Compound	Space group	Theory	Isochoric heat capacity CV at T = 50 K [J/(mol K)]	Isochoric heat capacity CV at T = 100 K [J/(mol K)]	Isochoric heat capacity CV at T = 200 K [J/(mol K)]	Isochoric heat capacity CV at T = 298 K [J/(mol K)]	Isochoric heat capacity CV at T = 600 K [J/(mol K)]	Isochoric heat capacity CV at T = 1000 K [J/(mol K)]
HfZnCa₂S₅	Cmc2₁	r²SCAN	54.0	124.2	187.2	206.1	219.6	222.3